We ran r²SCAN on Ba3Co(CN)3 (space group P63/m, no. 176) and found that its unit cell volume (Z = 2) is 411.2 Å³.